GaN2Sc (Pmc2_1) by r2SCAN meta-GGA => conventional cell volume 102.2 Å³, number of formula units Z 2, volume per atom 12.78 Å³